Calculated properties

- Ni₃GeS₄ [Pc, #7]: r²SCAN conventional cell volume (Z = 2) 260.8 Å³